With HSEsol, we obtain for KLiCdS2 (space group I-4m2) a cell volume (10 atoms) of 225.8 Å³.
Calculations on Rh4CuAl3 (space group Pmmm) with DFT-r2SCAN yield a volume of the conventional unit cell of 104.5 Å³ and a number of atoms in the cell of 8.
Calculations on RbAg3S2 (space group P-3m1) with r2SCAN+rVV10 yield a cell volume V of 161.1 Å³ and a number of formula units Z of 1.
Calculations on Li2Tl2USe4 (space group C2/m) with r2SCAN+rVV10 yield a cell volume V of 463.3 Å³ and a number of formula units Z of 2.
With DFT-r2SCAN, we obtain for Ga3Al2As2Sb3 (space group R3m) a unit cell volume (hexagonal axes) of 791.5 Å³ and a number of formula units Z of 3.
Calculations on magnesium sulfide (space group P4_2/mnm) with DFT-r2SCAN yield a cell volume (8 atoms) of 188.2 Å³.
Calculations on scheelite-type BaWO4 (space group I41/a) with DFT-r2SCAN yield a conventional cell volume of 404.6 Å³ and a number of atoms in the cell of 24.
Calculations on Mn2CoO6 (space group P-31m) with rVV10 (remark: doubtful) yield a unit cell volume of 93.37 Å³, a number of atoms in the cell of 9 and a volume per atom of 10.37 Å³.
Calculations on iridium diselenide (space group P4_2/mnm) with DFT-HSE06 yield a volume of the conventional unit cell (6 atoms) of 121.9 Å³.
With DFT-r2SCAN, we obtain for CdMn2TiO6 (space group R3) a volume of the conventional unit cell (hexagonal axes) of 326.0 Å³ and a number of atoms in the cell of 30.
With DFT-r2SCAN, we obtain for Ni2CuAg (space group F-43m) a unit cell volume (16 atoms) of 199.4 Å³.
Calculations on Sr4Ti2Ge3O10 (space group C2/m) with DFT-r2SCAN yield a volume of the conventional unit cell (38 atoms) of 503.1 Å³.
With PBE+D3, we obtain for Al4PN3 (space group R3m) a conventional cell volume (hexagonal axes) of 298.4 Å³, a number of atoms in the cell of 24 and a volume per atom of 12.43 Å³.
Calculations on In2Ga2Al3P7 (space group I-4m2) with GFN1-xTB (tight binding) yield a unit cell volume (28 atoms) of 639.9 Å³.
Calculations on rocksalt plutonium arsenide with DFT-PBEsol yield a unit cell volume of 189.5 Å³ and a number of formula units Z of 4.
With r2SCAN-L, we obtain for AgAu (space group P4/nmm) a unit-cell volume (4 atoms) of 71.48 Å³.